IrRu on amorphous Al2O3
functional: DFT (r2SCAN)
remark: a learned potential made the glass
Φm of the separated electrode: 4.755 eV
work of adhesion Wad for rigid separation: 1.622 J m⁻²